niobium monoxide (NbO) [Pm-3m, no. 221], +1% uniaxial strain along [111]
functional: PBEsol+DMFT
linear specific heat coefficient γ: 2.576 mJ/(mol K²)
measured: unstrained NbO (ordered defect NaCl, Pm-3m): Sommerfeld coefficient = 2.48 mJ/(mol K²)